Simulation summary

- Co5ZnAl2B2 (#127): r²SCAN number of electrons in occupied 2p states per B atom 2.7, barycentre of the filled part of the B 2p band referenced to the Fermi energy -4.88 eV
- Sr2Zn3GaGe4 (P-4m2): r²SCAN mean imaginary dielectric constant ε₂ due to interband transitions at wavelengths of 800 to 2500 nm 14
- Th2N2Se (#164): HSE calculated electronic band gap 2.3 eV
- ZrNi3Ge2 (#12): r2SCAN, at 300 K with vibrations V(300 K) from r2SCAN with phonon contributions 13.99 Å3/atom
- HfSiO4 (#141), (V_O–Ti_Hf) defect complex: HSE (+2/+1) level relative to the valence band maximum 2.95 eV, (+2/+1) level's depth below the conduction band minimum 4.29 eV, (+1/0) level relative to the valence band maximum 3.77 eV, (+1/0) level's depth below the conduction band minimum 3.47 eV, (0/-1) level relative to the valence band maximum 3.92 eV, (0/-1) level's depth below the conduction band minimum 3.32 eV
- MnReRh4Al6 (#139): GGA-PBEsol atomic volume 13 Å3/atom
- Ag2Co3F8 (#12): r2SCAN+U (remark: without LO-TO splitting) highest optical phonon frequency at Γ 442 cm^-1
- SrCaIn4O8 (#160): r²SCAN shear elastic modulus 34.5 GPa, E-modulus 95.0 GPa, ν 0.38, ρ 5.78 g/cm³, incompressibility K 128 GPa, universal elastic anisotropy index 0.88